Sr3In2F12 (P4/mbm) | r2SCAN shifted to the HSE06 gap | no(589 nm) 1.53 | refractive index along the c axis at 589 nm 1.54
glassy La18.18Hf18.18O63.64 (at.%), Cl(O), site-averaged, EF at the VBM, chemical potentials referenced to molecular Cl2 and O2 | HSE06 (remark: this method failed its lab check; a learned potential made the glass) | ΔEf (charge state +1) -1.46 eV
Al3As2Sb (Imm2) | PET-MAD-S 1.6 (machine-learned potential) | formation energy per atom -0.47 eV per atom
InHfSc2C (P4/mmm) | r2SCAN | volume 18.5 Å³/atom
Nb2CrO6 (P42/mnm) | r2SCAN+U | energy offset ΔE to the next same-spin valence band 0.00 eV
MgGe(SO4)3 (R3c) | r2SCAN | ratio of bulk modulus to shear modulus 2.14 | longitudinal acoustic velocity 6.50 km/s | vt 3.49 km/s | average speed of sound 3.89 km/s | characteristic Debye temperature Θ 496 K | κ_min 1.4 W m-1 K-1
Lu3NiGa5 (P-62m) | r2SCAN | Lu-site Vzz -11.1 ×10²¹ V/m² | asymmetry parameter of the electric field gradient at Lu 0.27 | magnitude of CQ(Lu) 937 MHz | highest zero-field quadrupole resonance frequency of the Lu nuclei 199 MHz | Ni-site Vzz 2.62 ×10²¹ V/m² | asymmetry parameter of the electric field gradient at Ni 0.00
Al4S4TeSe (Cm) | rVV10 | volume 23.4 Å³/atom
Bi3Te (Pmm2) | r2SCAN+rVV10 | ε″ (interband, 0.5 eV) 96 | ε″ (interband, 0.75 eV) 122 | ε″ (interband, 1 eV) 86 | ε″ (interband, 1.25 eV) 41 | ε″ (interband, 1.5 eV) 21 | ε″ (interband, 2 eV) 9.6
Sc2CaS4 (Fd-3m) | HSE06 | theoretical E_gap 3.06 eV
Ag2C3S3 (P-1), on the lattice of Cu2C3S3 | WC | density of electronic states g(E) within roughly 0.4 eV on either side of the Fermi level 0.198 states/eV per atom
Au3Ag8 (C2/m) | r2SCAN | elastic constant C44 43.3 GPa | elastic constant C55 26.3 GPa | elastic constant C66 44.3 GPa | elastic constant C15 -12.9 GPa | elastic constant C25 0.7 GPa | elastic constant C35 13.6 GPa
NbCrCa2O6 (Fm-3m) | r2SCAN+U | electron effective mass m* 0.68 m_0
ScInS2 (R-3m), In on S's site, in the growth that favours it most | r2SCAN with HSE06 band edges (remark: further charges may be stable) | formation energy with the Fermi level at midgap 2.00 eV
Mg2GeI6 (P-31m) | r2SCAN+rVV10 | average on-site IFC (Mg) 54 N/m | average on-site IFC (Ge) 60 N/m | average on-site IFC (I) 54 N/m
IrRu2Hf3 (P4/mmm) | HSE12s | density of electronic states g(E) within roughly 0.4 eV on either side of the Fermi level 0.346 states/eV per atom
NiRb2IO6 (C2/m) | r2SCAN | electron effective mass mn* (density of states) 10 m_0 | conduction-band effective DOS at room temperature 8.1e+20 per cm³ | spacing of the two lowest conduction bands in the spin channel of the CBM 0.81 eV | density of states effective mass of holes 22 m_0 | effective density of states for holes at room temperature 2.6e+21 per cm³ | energy offset ΔE to the next same-spin valence band 0.45 eV
Ta3C (Pmmn) | r2SCAN | density of states at the Fermi level 0.36 per eV per atom
LaRu4Ge6 (I-42m) | r2SCAN | lightness in the CIE L*a*b* color space 75 | a* (CIELAB colour) -3 | yellowness (b*) -2 | C*ab 3
Cs2Cu2ZrTe4 (C222) | r2SCAN+rVV10 | electron effective mass mn* (density of states) 0.68 m_0 | conduction-band effective DOS at room temperature 1.4e+19 per cm³ | energy separation to the next conduction band 0.41 eV | valence-band hole effective mass 1.1 m_0 | density of states effective mass of holes 1.1 m_0 | effective density of states for holes at room temperature 2.9e+19 per cm³
TiZrBa2N4 (P4mm) | HSE06 + SOC | intrinsic electrical conductivity divided by the relaxation time at 900 K 0.00012 ×10¹⁸ per Ω m s
Al2In2Sr3 (Immm) | r2SCAN | absorption cross section per unit volume of a small sphere in water from 400 to 700 nm 23 μm²/μm³ | absorption cross section per unit volume of a small sphere in water from 700 to 1350 nm 7.3 μm²/μm³
BaHN (I4mm) | LDA | orientationally averaged electronic relative permittivity εr,∞ 5.136 | polarization-averaged long-wavelength refractive index 2.266 | optical birefringence (extraordinary minus ordinary) -0.136
wurtzite CdO (P63mc), started as wurtzite | PBEsol | elastic stiffness constant C44 17.67 GPa | Poisson's ratio from the Hill-averaged bulk and shear moduli 0.426 | longitudinal acoustic velocity (polycrystalline average) 4.352 km/s | transverse acoustic velocity vT in polycrystalline form 1.565 km/s | θD from the mean sound velocity 208.7 K; vs experiment: CdO (NaCl type, Fm-3m): Debye temperature = 255 K (298 K, diffraction, X-ray Debye-Waller factors)
WO3 (tungsten trioxide) (P-421m), Cu(i), under the most favorable growth conditions for the defect | r2SCAN with HSE06 band edges (remark: The perfect crystal gains by a distortion that a defect or a carrier set off in another calculation, so it is probably unstable at 0 K, and these numbers are for the undistorted form) | E_f(q = +2, EF = E_VBM) -3.53 eV | E_f(q = +1, EF = E_VBM) -1.53 eV | E_f(q = 0, EF = E_VBM) 0.93 eV
HgGdRbSe3 (Cmcm) | r2SCAN | mass density 6.14 g cm⁻³ | formation energy with respect to competing phases 3 meV per atom | E_coh 3.55 eV per atom
Co2BaF6 (P-31m) | r2SCAN+U shifted to the HSE06 gap | direct absorption onset at α = 1 μm⁻¹ 5.11 eV | theoretical absorption onset relative to the band gap 0.03 eV | direct absorption onset at α = 10 μm⁻¹ 8.02 eV | absorption coefficient at 589 nm from direct transitions 0.00 per μm | ideal solar cell efficiency for a 0.5 μm thick absorber with direct absorption only 0.0 %
Co2(TeO3)Cl2 (P21/m) | r2SCAN+U+rVV10 | electron effective mass m* 18.00 m_0
V8B (Cmcm) | r2SCAN | largest atom-resolved magnetic moment 1.01 μB | magnetization 0.00 T | unsigned degree of spin polarisation at EF 0.00 % | energy advantage of parallel spin alignment over the best alternative arrangement -9 meV per magnetic atom
Zn2Ni9Ge (P4/mmm) | r2SCAN | absorption cross section per unit volume of a small sphere in water from 400 to 700 nm 18 μm²/μm³ | absorption cross section per unit volume of a small sphere in water from 700 to 1350 nm 3.2 μm²/μm³
BiAu2Sb3 (R-3) | r2SCAN+rVV10 | intraband plasma frequency 4.58 eV | r.m.s. Fermi speed 7.59 ×10⁵ m/s | ρλ 18.9 ×10⁻¹⁶ Ω m² | lowest free-carrier plasma energy 4.57 eV | highest plasma frequency ωp in any direction 4.58 eV | ρλ product along the best axis 18.9 ×10⁻¹⁶ Ω m²
KAc(SO4)2 (P-1) | r2SCAN | volume 13.9 Å³/atom